## tetragonal TiNb5Sb2 (space group No. 115)
MACE-MPA-0 (machine-learned potential) results
volume of the unit cell: 148.8 Å³
number of atoms in the cell: 8

## ScGe2InTe5 (space group P3m1)
DFT (LDA) results
unit cell volume: 245.9 Å³
number of atoms in the cell: 9

## tetragonal NaAuO (space group No. 139)
DFT (PBE) results
unit cell volume (24 atoms): 425.3 Å³

## Sc3Cu2In (space group P4/mmm)
r²SCAN+SOC results
cell volume V (6 atoms): 112.5 Å³